DFT results

## AgZrNSe (Pmn21)
DFT-r2SCAN results
cell volume V (8 atoms): 150.6 Å³

## TlRbTe (R3m)
vdW-DF-C09 results
cell volume V (hexagonal axes, 9 atoms): 377.2 Å³

## Sc2BiSbO8 (Cmmm)
PET-OMAD-S (machine-learned potential) results
cell volume V (24 atoms): 296.7 Å³

## ZrSrTe₄ (Cmcm)
r²SCAN+rVV10 results
cell volume V (24 atoms): 791.0 Å³

## PtLa₂Ca (R3m)
DFT-r2SCAN results
cell volume V (hexagonal axes): 455.5 Å³
number of formula units Z: 3

## Y₇Ge (Cmcm)
DFT-r2SCAN results
cell volume V (Z = 4): 996.8 Å³

## LaMg₂As₂ (P3̄m1)
DFT-PBEsol results
cell volume V: 117.9 Å³
number of atoms in the cell: 5

## MnFe14Ga (Cmmm)
DFT-r2SCAN results
cell volume V (32 atoms): 383.7 Å³

## HfZrCN (R3m)
SevenNet-0 (machine-learned potential) results
cell volume V (hexagonal axes, 12 atoms): 149.5 Å³

## Fe3RuPt4 (I4/mmm)
DFT-PBEsol results
remark: not the ground state
cell volume V (16 atoms): 218.7 Å³

## Ti₂NbZrGe₂ (I4mm)
DFT-PBEsol results
cell volume V (Z = 2): 200.8 Å³
volume per atom: 16.73 Å³

## Nb₃Ta₂N₅ (Amm2)
DFT-PBE results
cell volume V: 218.6 Å³
number of formula units Z: 2

## Sn₃CSi₁₂ (P3m1)
DFT-PBE results
cell volume V (16 atoms): 339.4 Å³

## AuIr₅ (P2/m)
DFT-PBEsol results
cell volume V: 87.30 Å³
number of atoms in the cell: 6

## Ca₄GeS₅ (I4)
MS1 results
remark: doubtful: the cell isn't fully relaxed
cell volume V: 466.3 Å³
number of formula units Z: 2

## Sn₄TiO₁₀ (P4̄2₁m)
DFT-HSE06 results
cell volume V: 350.1 Å³
number of formula units Z: 2
volume per atom: 11.67 Å³

## LuNiSi2 (Cmcm)
DFT-r2SCAN results
cell volume V: 247.2 Å³
number of atoms in the cell: 16
volume per atom: 15.45 Å³

## β-magnesium dichloride (P3̄m1)
rev-vdW-DF2 results
cell volume V (Z = 1): 66.19 Å³

## NiPdFe (Imm2)
PET-OMat-S (machine-learned potential) results
cell volume V: 73.08 Å³
number of atoms in the cell: 6

## AgErS₂ (I4₁md)
DFT-r2SCAN results
cell volume V (Z = 4): 343.8 Å³

## Ni₁₂Co₃Fe (P4/mmm)
DFT-PBEsol results
cell volume V (Z = 1): 166.9 Å³

## Cu₂KCs₃As₂ (Pm)
r²SCAN+rVV10 results
cell volume V: 257.7 Å³
number of formula units Z: 1

## IrTi₂ (I4/mmm)
r²SCAN+SOC results
cell volume V (6 atoms): 91.42 Å³

## WNbS₄ (P2/m)
r²SCAN+rVV10 results
cell volume V: 113.7 Å³
number of atoms in the cell: 6
volume per atom: 18.94 Å³